Crystal	Space group	Functional	Result
VNi₆	R3̄m	r²SCAN	E_f -0.01 eV per atom
La₂CoRu₂	Immm	r²SCAN	Re εr at 633 nm wavelength 2.9; imaginary permittivity ε″ at 633 nm 26
K₂SbF₆	P4₂/mnm	r²SCAN	me* 5.20 m0
K₃Mn₂Br₂Cl₅	I4/mmm	r2SCAN+U+rVV10 shifted to the HSE06 gap	direct optical absorption onset E_onset at 1 μm⁻¹ 5.47 eV; theoretical absorption onset energy minus bandgap 0.23 eV; direct optical absorption onset E_onset at 10 μm⁻¹ 5.86 eV; coefficient of direct absorption for 589 nm light 0.00 per μm; theoretical maximum power conversion efficiency of a 0.5 μm thick solar cell from direct absorption 0.0 %